- EuSeO4 [Cmcm]: HSE06 theoretical Eg 1.55 eV
- RuRh3 [R-3m]: PBEsol theoretical Eg 0.00 eV